Computed values

AMSET without the carriers' screening of phonons (r2SCAN's bands fitted to HSE06's, with spin-orbit coupling) predicts that β-AgGaO2 has a μe (AMSET, 900 K) of 18 cm²/(V s), an AMSET power factor at 900 K and optimal electron doping of 3.1 μW/(cm K²), a Seebeck coefficient calculated with AMSET at 900 K and an electron concentration of 10¹⁹ cm⁻³ of -276 uV/K, a maximum n-type thermoelectric figure of merit at 900 K for an assumed κL of 0.23, an AMSET electron mobility along the second-best axis at 900 K of 18 cm²/(V s) and a polar optical phonon scattering rate of electrons in the pure crystal at 900 K of 307.3 per ps.